Simulation summary

Calculations on Co₃Ge₂Mn (P3̄m1) with DFT (r2SCAN) yield a density of 8.91 g/cm³, an energy above competing phases of 30 meV/atom, a cohesive energy of 4.38 eV/atom and a states at Fermi level of 0.28 per eV per atom.

With r2SCAN+rVV10, we obtain for ordered CaSe₀.₅S₀.₅ (P4̄m2) a density of 2.43 g/cm³, an energy above competing phases of 356 meV/atom and a cohesive energy of 4.61 eV/atom.

With DFT (r2SCAN), we obtain for BaBiNO₅ (Cm) a density of 5.49 g/cm³.

With DFT (r2SCAN), we obtain for HfSc (P6̄m2) a density of 8.00 g/cm³, an energy above competing phases of 39 meV/atom, a cohesive energy of 5.16 eV/atom and a states at Fermi level of 1.12 per eV per atom.

With DFT (r2SCAN), we obtain for BCPa (Cmcm) a density of 11.02 g/cm³, an energy above competing phases of -60 meV/atom, a cohesive energy of 7.44 eV/atom and a states at Fermi level of 0.38 per eV per atom.

With DFT (r2SCAN), we obtain for AlBaNi₂ (Cmme) a density of 4.79 g/cm³, an energy above competing phases of 47 meV/atom, a cohesive energy of 4.07 eV/atom and a states at Fermi level of 0.56 per eV per atom.

With r2SCAN+rVV10, we obtain for non-crystalline Sn₁₆.₂In₁₂.₈Zn₉.₇O₆₁.₃ (remark: a learned potential made the glass) a density of 6.482 g/cm³, a Young's modulus of 112.341 GPa, a mean coordination of the cations of 5.415, a mean bond length of 2.083 Å and a formation energy of -1.735 eV/atom.

With DFT (r2SCAN), we obtain for O₂STh₂ (P3̄m1) a density of 9.62 g/cm³, an energy above competing phases of 42 meV/atom, a cohesive energy of 7.39 eV/atom and a states at Fermi level of 0.39 per eV per atom.

Calculations on MgO₄Sr (C2) with DFT (r2SCAN) yield a density of 3.976 g/cm³, a mean distance to the nearest neighbour of 1.769 Å, a lattice constant a of 6.529 Å, a lattice constant b of 3.784 Å, a lattice constant c of 6.673 Å and a β of the conventional cell of 117.0 °.

With a learned potential, we obtain for amorphous Si86Sr14 oxide a density of 2.536 g/cm³, a number density of 65.988 atoms/nm³ and a mean coordination of the cations of 4.357.

With DFT (r2SCAN), we obtain for Hf₄N₃ (R3m) a density of 13.55 g/cm³, an energy above competing phases of 53 meV/atom, a cohesive energy of 7.33 eV/atom and a states at Fermi level of 0.38 per eV per atom.

With DFT (r2SCAN), we obtain for S₄SbSc₆ (Cmcm) a density of 4.05 g/cm³.

Calculations on non-crystalline Si–Al–Y–O–N (21.2 at.% Si, 8.8 at.% Al, 6.6 at.% Y, 59.7 at.% O and 3.8 at.% N) with a learned potential yield a density of 2.972 g/cm³, a number density of 73.859 atoms/nm³ and a mean coordination of the cations of 4.488.

Calculations on CLaRh (P4₂/mmc) with DFT (r2SCAN) yield a density of 7.41 g/cm³, an energy above competing phases of 126 meV/atom, a cohesive energy of 6.11 eV/atom and a states at Fermi level of 0.41 per eV per atom.

With r2SCAN+rVV10, we obtain for AgGaHfS₄ (Imma) a density of 5.56 g/cm³, an energy above competing phases of 154 meV/atom, a cohesive energy of 4.57 eV/atom and a states at Fermi level of 0.13 per eV per atom.

With DFT (r2SCAN), we obtain for FeIr₈ (I4/mmm) a density of 20.98 g/cm³, a mean distance to the nearest neighbour of 2.695 Å, a lattice constant a of 8.119 Å, a lattice constant c of 3.827 Å and a mean distance from the Fe site to its 12 nearest neighbours of 2.698 Å.